Calculated properties

When BiSb3Te6 (space group R3m) (temperature: 300, bands: hse06) is calculated with Boltzmann transport with scattering in proportion to the density of states (r2SCAN's bands fitted to HSE06's, with spin-orbit coupling), the thermoelectric power of the undoped compound at 300 K, with relaxation time inversely proportional to the density of states is -60 μV K⁻¹.